First-principles data

formula  symmetry  method  remark  result
monoclinic Pd-Pt compound PdPt5  C2/m  MACE-MPA-0 (machine-learned potential)  -  conventional cell volume (Z = 2) 187.5 Å³
trigonal Sc-Rh compound Sc3Rh2  P-3m1  PET-OMat-S (machine-learned potential)  -  conventional cell volume (5 atoms) 99.14 Å³
simple cubic Sb  -  PBE+D4  -  conventional cell volume (1 atom) 29.41 Å³
rhombohedral SrFe2HfO6 (strontium iron hafnium oxide)  R32  r2SCAN meta-GGA  doubtful  conventional cell volume (hexagonal axes) 345.4 Å³; number of atoms in the cell 30; volume per atom 11.51 Å³
tetragonal As1 Ga1 P2 Sb2  I4mm  OFR2  -  conventional cell volume (12 atoms) 260.0 Å³
wurtzite AlN  P63mc  r2SCAN+rVV10  -  conventional cell volume 41.40 Å³; number of atoms in the cell 4; volume per atom 10.35 Å³
monoclinic Al4 As1 P1 Sb2  Cm  DFT (PBEsol)  -  conventional cell volume (16 atoms) 403.5 Å³
tetragonal Na2Y2Mn3O10 (sodium yttrium manganese oxide)  I4/mmm  PBE+U  -  conventional cell volume (Z = 2) 390.3 Å³; volume per atom 11.48 Å³
rhombohedral Tl2Nb3S6 (thallium niobium sulfide)  R32  r2SCAN+rVV10  -  conventional cell volume (hexagonal axes) 711.5 Å³; number of formula units Z 3
Cs3TiF6  I4/mmm  r2SCAN meta-GGA  -  conventional cell volume (Z = 2) 438.0 Å³; volume per atom 21.90 Å³
cubic Mg-Zr-Pd-Zn compound MgZrPdZn  F-43m  DFT (PBEsol)  -  conventional cell volume 271.1 Å³; number of formula units Z 4
monoclinic Mg8FeCoO10 (magnesium iron cobalt oxide)  Cm  PBE+U  -  conventional cell volume 491.2 Å³; number of formula units Z 2
tetragonal Cs1 Na1 O4 Se1  I-4  SevenNet-0 (machine-learned potential)  -  conventional cell volume 339.0 Å³; number of atoms in the cell 14; volume per atom 24.22 Å³
tetragonal Zn-Ti-Mo compound ZnTi2Mo  P4/mmm  PET-OMat-S (machine-learned potential)  -  conventional cell volume (Z = 1) 63.68 Å³
orthorhombic KAgO2 (potassium silver oxide)  Cmcm  SevenNet-l3i5 (machine-learned potential)  -  conventional cell volume (Z = 4) 322.4 Å³; volume per atom 20.15 Å³
orthorhombic Ni-Al compound Ni5Al7  Amm2  MACE-MPA-0 (machine-learned potential)  -  conventional cell volume 313.4 Å³; number of atoms in the cell 24; volume per atom 13.06 Å³
rhombohedral ZnBeS2 (zinc beryllium sulfide)  R3m  HSE06+D3  -  conventional cell volume (hexagonal axes) 197.5 Å³; number of formula units Z 3
cubic K2AuScCl6 (potassium gold scandium chloride)  Fm-3m  r2SCAN meta-GGA  -  conventional cell volume (40 atoms) 1101 Å³
Ta2WAl  P4/mmm  PET-OMat-S (machine-learned potential)  -  conventional cell volume 67.99 Å³; number of formula units Z 1; volume per atom 17.00 Å³
AlZr  P-3m1  AM05  -  conventional cell volume 79.33 Å³; number of atoms in the cell 4
orthorhombic Br6 Li2 Sb1  Pnnm  r2SCAN+rVV10  -  conventional cell volume 485.5 Å³; number of formula units Z 2
tetragonal LiNaAg2I4 (lithium sodium silver iodide)  I-42m  optB88-vdW  -  conventional cell volume 599.1 Å³; number of formula units Z 2
HfZrAuZn  P4mm  DFT (PBEsol)  -  conventional cell volume 73.69 Å³; number of atoms in the cell 4
Nb2O5  Cmmm  DFT (PBE)  -  conventional cell volume 197.6 Å³; number of formula units Z 2